Calculated properties

BaCa2Bi2 (Pnma) by r²SCAN+rVV10 -> volume per atom 35.2 Å3/atom
Mg2SeS (P-4m2) by r²SCAN -> volume per atom 24.4 Å3/atom
ZnS2O4 (C2/c) by r²SCAN+rVV10 -> volume per atom 12.8 Å3/atom
ScAlN2 (P-4m2), +1% biaxial strain in the (001) plane by PET-OMAD-S (machine-learned potential) -> volume per atom 12.4 Å3/atom